DFT results

At the r2SCAN+D3(BJ) level, C₆H₅BrN₂ (space group P-1) (at p = 4 GPa) shows a V/N of 10 Å^3/atom. According to r2SCAN+U, cubic Ni₃B₇O₁₃I boracite has an energy above hull (E_hull) of 0.0 meV per atom, a density of 4.45 g/cm^3 and a heat of formation with spin-orbit effects included of -2.253 eV per atom. According to HSE06, Li at the Cd position in cadmium zinc telluride CdZnTe₂ (space group I-42d) has a trap level Et − Ev (0/-) of 0.05 eV and a trap depth Ec − Et (0/-) of 1.83 eV. At the r2SCAN level, the lithium plutonium vanadium sulfide Li₃Pu₃VS₈ (space group R-3m) shows a spontaneous magnetization of 0.58 T and a spin polarisation at the Fermi level of 100 %.